Computed values

compound & symmetry & functional & volume [Å³ per atom] \\
\hline
ScAuS2 & R-3m & r²SCAN & 22.8 \\